Computed values

Calculations on V2ZnN [P6_3/mmc] with r2SCAN meta-GGA (remark: metallic, and in good metals electrons carry most of the heat) yield a Wiedemann–Franz electronic thermal conductivity at 300 K of 19 W/(m K), a bulk modulus divided by modulus of rigidity of 1.45, a longitudinal acoustic velocity of 7.09 km s⁻¹, a transverse speed of sound of 4.25 km s⁻¹, an average speed of sound of 4.70 km s⁻¹, a T_Debye of 618 K and a κ_ph,min of 1.7 W/(m K). Calculations on Li2Zr3N4 [R-3m] with r2SCAN meta-GGA yield a bulk elastic modulus of 217 GPa. With DD-r2SCANH, we obtain for Ba2AuO2F [R-3m] (on the lattice of Ba2AgO2F) a calculated smallest direct gap of 4.818 eV. Calculations on Sr2BiCoO6 [I4/m] with r2SCAN+U and HSE06 (remark: has imaginary modes) yield an ε_∞ of 5.45, a n of 2.33, a double refraction of 0.187, a below-gap reflectance of 0.160, a clamped-ion polarisability of 18.8 Å³ per formula unit and a highest polar LO phonon frequency of 710 1/cm. With r2SCAN with HSE06's opening, we obtain for amorphous SiO2/largely crystalline HfO2 with an oxide layer of 50% Mo and 50% Y (remark: a learned potential made the glass) a calculated bandgap (slab calculation) of 3.356 eV. Calculations on PtP4F12 [I-43m] with r2SCAN+rVV10 yield a m_e* (DOS) of 14 m_0, a conduction-band effective DOS at 300 K of 1.4e+21 cm^-3, an energy separation to the next conduction band of 0.01 eV, a hole mass of 4.6 m_0, a valence band DOS mass of 15 m_0 and an effective density of states in the valence band at 300 K of 1.4e+21 cm^-3. With r2SCAN meta-GGA, we obtain for C15 NpIr2 a ρ of 19.04 g/cm³, a formation energy ΔE_cp relative to the most competing phases of -102 meV per atom, a cohesive energy of 6.92 eV atom⁻¹ and an electronic DOS g(E_F) of 1.17 per eV per atom. With DFT (PBEsol), we obtain for Rh2FeGa [Fm-3m] a current-weighted MFP at 300 K of 45 nm and a current spin polarization (majority spin positive) of 97 %.